KNa₂CuO₂ (I4mm, No. 107) | PBE | unit cell volume (Z = 2): 211.1 Å³
Li5Ir6Al (Immm) | HSE06 | unit cell volume (Z = 2): 289.1 Å³
Ge₅SSe₃Te (R3m, No. 160) | HSE06 | cell volume V (hexagonal axes, 30 atoms): 707.6 Å³
Ga₄NAs₃ (Cm, No. 8) | SG4 | cell volume: 308.7 Å³ | number of formula units Z: 2
Sc4GeC2Sb (P-6m2) | r2SCAN | unit cell volume (Z = 1): 138.6 Å³
ZrPd₃ (I4/mmm, No. 139) | PBEsol | cell volume V (Z = 2): 126.2 Å³ | volume per atom: 15.77 Å³
Hf₃Ir₆Zn₂Ga (Immm, No. 71) | HSEsol | unit-cell volume (Z = 2): 363.1 Å³ | volume per atom: 15.13 Å³
Zn₇Mo₁₅TcO₅₂(PO₄) (P1, No. 1) | r2SCAN | cell volume (Z = 1): 1416 Å³ | volume per atom: 17.70 Å³
Sc2SiTe (R-3m) | r2SCAN | unit cell volume (hexagonal axes, 12 atoms): 277.9 Å³ | volume per atom: 23.16 Å³
TaNbMo₂ (Pmmm, No. 47) | PBEsol | conventional cell volume: 65.25 Å³ | number of formula units Z: 1
Y₄Mg (R3̄m, No. 166) | r2SCAN | cell volume V (hexagonal axes): 475.9 Å³ | number of formula units Z: 3
CdGaPS (R3m, No. 160) | HSE06+D3 | conventional cell volume (hexagonal axes, Z = 3): 261.6 Å³
half-Heusler GdPtSb | r2SCAN | cell volume V: 291.2 Å³ | number of formula units Z: 4 | volume per atom: 24.27 Å³
V₆CN₂ (P312, No. 149) | LDA | unit cell volume (9 atoms): 91.18 Å³
Hg₂SeTe (P3m1, No. 156) | Stillinger-Weber (force field) | cell volume: 123.4 Å³ | number of formula units Z: 1
Rb₃Cd₂Br₃Cl₄ (Immm, No. 71) | r2SCAN+rVV10 | cell volume V: 759.6 Å³ | number of atoms in the cell: 24 | volume per atom: 31.65 Å³
Cs₃(N₃)Te (Cm, No. 8) | r2SCAN | unit cell volume (Z = 2): 560.3 Å³
TlInPBi (Cc, No. 9) | HSE06 | volume of the unit cell (Z = 4): 516.7 Å³
TiMnAu₆ (P4/mmm, No. 123) | MACE-MPA-0 (machine-learned potential) | volume of the conventional unit cell: 141.3 Å³ | number of atoms in the cell: 8 | volume per atom: 17.66 Å³
Ca4Mn2O7 (Cmce) | r2SCAN | unit cell volume (52 atoms): 640.6 Å³
Li2CaSi (Pm-3m) | MACE-MPA-0 (machine-learned potential) | cell volume V (Z = 4): 323.5 Å³
silver (Fm3̄m, No. 225) | HSE06 | cell volume (4 atoms): 70.93 Å³
Ta₅Mo (Cmmm, No. 65) | PBEsol | unit cell volume (Z = 2): 206.6 Å³
TbV₃Ga₂ (P6̄2m, No. 189) | PBE | cell volume V: 317.2 Å³ | number of formula units Z: 3
Al₅As₂Sb₃ (R3m, No. 160) | r2SCAN | unit cell volume (hexagonal axes): 802.9 Å³ | number of formula units Z: 3 | volume per atom: 26.76 Å³
Na2BaSiSe4 (I-42m) | r2SCAN | conventional cell volume: 449.3 Å³ | number of formula units Z: 2
BaNi₂Cu₂Au₂ZnSn₂ (I4/mmm, No. 139) | r2SCAN | unit cell volume: 2297 Å³ | number of atoms in the cell: 120 | volume per atom: 19.14 Å³
In4As3Sb (Pc) | PBEsol | volume of the conventional unit cell: 476.6 Å³ | number of atoms in the cell: 16 | volume per atom: 29.79 Å³
Sr₅Al₂Bi (I4/mcm, No. 140) | r2SCAN | volume of the conventional unit cell (Z = 4): 1196 Å³ | volume per atom: 37.38 Å³
BaPb₂F₆ (Immm, No. 71) | r2SCAN | unit cell volume: 325.8 Å³ | number of atoms in the cell: 18 | volume per atom: 18.10 Å³
lanthanum arsenate (I4₁/amd, No. 141) | r2SCAN | unit-cell volume: 360.0 Å³ | number of formula units Z: 4 | volume per atom: 15.00 Å³
magnesium metasilicate (R3̄c, No. 167) | PBEsol+D3(BJ) | conventional cell volume (hexagonal axes): 305.8 Å³ | number of formula units Z: 6